Simulation summary

NiFeGeO4 [Fd-3m], random alloy by r²SCAN+U => enthalpy of mixing 4.5 meV/atom, interaction parameter Ω 0.062 eV per shared site, net spin magnetization 0.00 μ_B/atom, theoretical density 5.76 g/cm^3, relative volume deviation from Vegard's law 0.0 %
CsRbAl2Br8 [R-3] by r²SCAN+rVV10 => hull distance 7 meV/atom, cohesive energy per atom 3.35 eV per atom, theoretical density 3.50 g/cm^3
calcium pyrotantalate [P1̄], keeping the Ca₂V₂O₇ lattice by r2SCAN => static relative permittivity 9; vs experiment: unstrained Ca2Ta2O7 (monoclinic weberite polytype): static permittivity 22.6 (ceramic, microwave frequency, corrected for porosity)
amorphous SiSrAlOxNy (Si:Sr:Al = 55:38:7, O:N = 52:48) by r²SCAN with HSE06's shift (remark: a learned potential made the glass) => computed optical band gap (Tauc) 4.558 eV, refractive index n at λ = 633 nm 1.822
Pb₄S₄SeSr [Imm2] by PET-OMat-S (machine-learned potential) => max. Γ phonon freq. (computed cell) 221.0 cm⁻¹, ΔE_mix vs. Immm SrPb₄Se₅ and Immm SrPb₄S₅ 0.716 meV/atom
EuIn₂Ni₂ [C2/m] by PET-OMat-S (machine-learned potential) => compression modulus 62 GPa
MgSi₂Y [Pnma] by r2SCAN => Y 4d projected DOS at the Fermi level (states/eV per Y atom) 0.38, Si 3p projected DOS at the Fermi level (states/eV per Si atom) 0.19
silver(I) tellurite [P2₁/c], Vac_{Te}, in equilibrium with the competing phases the host would decompose into by r²SCAN with HSE06 band edges (remark: further charges may be stable) => formation energy for EF in the middle of the band gap 2.98 eV
Ca₄P₂O(001) grown on calcium oxide (100) by r²SCAN+rVV10 with HSE06 band edges => ΔEv (Ca₄P₂O relative to CaO) 2.59 eV, ΔEc (Ca₄P₂O relative to CaO) -0.685 eV
Ag₃Sn(110) surface [Fm3̄m], outermost layer Ag₃Sn, subsurface Ag₃Sn by r2SCAN => Δz of surface Ag (positive away from the slab center) -0.07 Å, Δz of surface Sn (positive away from the slab center) 0.19 Å
AgP₂ScSe₆ [P3̄1c], Vac_{Sc}, under the most favorable growth conditions for the defect by r²SCAN+rVV10 with HSE06 band edges (remark: further charges may be stable) => formation energy for EF in the middle of the band gap 0.60 eV
PRh₅Ti₂ [Pbam] by r2SCAN => Vzz(Ti) -1.97 ×10²¹ V/m², asymmetry parameter of the electric field gradient at Ti 0.45, Ti quadrupolar coupling constant CQ (absolute value) 11.8 MHz, frequency of the uppermost Ti NQR line 2.47 MHz, Vzz(P) 4.28 ×10²¹ V/m², asymmetry parameter of the electric field gradient at P 0.19
caesium silver bismuth bromide double perovskite by r²SCAN0 => compression modulus 24 GPa; vs experiment: bulk modulus 27.3 GPa
Pnma SrHfO3(010) on I-4 ZnAl2Te4(100) by r²SCAN+rVV10 with HSE06 band edges => ΔEv (SrHfO₃ relative to ZnAl₂Te₄) -0.69 eV, ΔEc (SrHfO₃ relative to ZnAl₂Te₄) 2.86 eV
Mo₃S₂Se₄ [P3m1] by r²SCAN and r²SCAN+rVV10 => largest electro-optic tensor element rij 1.34 pm/V, (n³r)_max 17.7 pm/V, maximum n³r/ε with ε along the applied field 3.15 pm/V
HgIn(011̄2) on top of Bi₄Se₃(0001) by r²SCAN+rVV10 => interfacial work of separation 0.61 J/m^2, minimum distance across the interface d_min 3.17 Å, contact potential -0.41 eV